Computed values

We ran r2SCAN shifted to the HSE06 gap with spin–orbit coupling on K4MgU3O12 (Im-3m) and found that its zero-frequency electronic refractive index is 1.98, its high-frequency dielectric constant ε∞ is 3.91, its RI at 589 nm is 2.03, its V-number is 23, its direct optical absorption onset E_onset at 1 μm⁻¹ is 3.60 eV and its calculated energy difference ΔE (absorption onset minus band gap) is 0.11 eV.
We ran DFT-r2SCAN on Rb2FePu3O12 (C2/m) and found that its m(Fe) is 3.70 μ_B.
When Pd4Pt2Ge3 (Amm2) is calculated with DFT-r2SCAN, the ρ is 12.51 g/cm³, the mean NN distance is 2.514 angstrom, the lattice constant a is 3.631 angstrom, the b-axis lattice constant is 11.45 angstrom, the unit-cell parameter c is 6.598 angstrom and the average distance between Pt and its 10 nearest neighbours is 2.756 angstrom.
Measurements on NpI3 (Cmcm) find a formation enthalpy of -499 kJ/mol (orthorhombic, 298 K). When NpI3 (neptunium triiodide) (Cmcm) is calculated with r2SCAN+rVV10, the ΔEf is -1.43 eV/atom.